Computed values

famatinite-type Cu3SbSe4 / the Boltzmann equation for a metal (r²SCAN, scaled by Ziman's formula, with PBEsol's spin-orbit correction) / phonon-limited resistivity at 77 K by Ziman's formula: 15.94 μΩ cm